Simulation summary

We ran DFT (PBEsol) on rock-salt YAs (Fm-3m) and found that its volume of the conventional unit cell is 190.0 Å³, its number of formula units Z is 4 and its volume per atom is 23.75 Å³. We ran r2SCAN meta-GGA on YRhSi2 (R-3m) and found that its unit cell volume (hexagonal axes, Z = 3) is 210.4 Å³. When CsClF2 (I4/mcm) is calculated with r2SCAN+rVV10, the unit cell volume is 356.6 Å³ and the number of formula units Z is 4. When HgMgSeTe (Pmm2) is calculated with DFT-LDA, the unit cell volume is 118.1 Å³ and the number of atoms in the cell is 4. When CaPd2Zn2 (Fmmm) is calculated with r2SCAN meta-GGA, the volume of the unit cell is 373.0 Å³ and the number of formula units Z is 4. When Sc4InN2S (P-6m2) is calculated with r2SCAN meta-GGA, the volume of the conventional unit cell is 126.3 Å³ and the number of formula units Z is 1. When MgBeZn3Se5 (Imm2) is calculated with DFT (PBEsol), the conventional cell volume (Z = 2) is 438.7 Å³. We ran r2SCAN0 on MgSc2SnN4 (Pmm2) and found that its cell volume (Z = 1) is 104.7 Å³ and its volume per atom is 13.09 Å³. We ran DFT (PBEsol) on CoMn3 (P4/nmm) (remark: doubtful) and found that its volume of the unit cell (8 atoms) is 82.13 Å³ and its volume per atom is 10.27 Å³. When Nb2Ge (Pnnm) is calculated with r2SCAN meta-GGA, the conventional cell volume is 627.1 Å³, the number of atoms in the cell is 36 and the volume per atom is 17.42 Å³. When Mn2BiCl (P-6m2) is calculated with DFT (PBE), the cell volume V (Z = 1) is 94.88 Å³ and the volume per atom is 23.72 Å³. When t-Na3PS4 is calculated with rVV10, the volume of the conventional unit cell (Z = 2) is 340.3 Å³ and the volume per atom is 21.27 Å³.